* Sc₂MgRh₄Ga in P4/mmm: DFT (r2SCAN) absorption of a small sphere in water (400 to 700 nm) 19 μm²/μm³, absorption of a small sphere in water (700 to 1350 nm) 5.0 μm²/μm³
* PdSn₃ in Cmce: DFT (r2SCAN) absorption of a small sphere in water (400 to 700 nm) 9.7 μm²/μm³, absorption of a small sphere in water (700 to 1350 nm) 2.9 μm²/μm³